Computed values

When As7 K6 Ni2 Sn5 in P3m1 is calculated with r2SCAN meta-GGA, the theoretical density is 4.25 g/cm^3, the energy relative to competing phases is 43 meV/atom, the E_coh per atom is 2.99 eV atom⁻¹ and the density of states at the Fermi energy is 0.10 per eV per atom.

When Cd16 K3 in P4/nnc is calculated with r2SCAN meta-GGA, the theoretical density is 6.55 g/cm^3, the energy relative to competing phases is -33 meV/atom, the E_coh per atom is 1.16 eV atom⁻¹ and the density of states at the Fermi energy is 0.36 per eV per atom.